Simulation summary

Task: estimate the r2SCANh result for Cs1 O6 Sb1 Te1 in #74 (remark: without LO-TO splitting).
Answer: highest Γ-point phonon frequency 868 cm-1

Task: estimate the DFT (r2SCAN) result for CaMg2N2 (calcium magnesium nitride) in #164.
Answer: K0 111 GPa

Task: estimate the r2SCAN+rVV10 result for Y4PtTe2Se in P2/m.
Answer: elastic stiffness C46 16.4 GPa

Task: estimate the DFT (r2SCAN) result for Ba2 Cu1 Ni1 Zn6 in #225.
Answer: spectral reflectance R(λ) at 450 nm 59 %, spectral reflectance R(λ) at 550 nm 61 %, spectral reflectance R(λ) at 633 nm 54 % and spectral reflectance R(λ) at 650 nm 53 %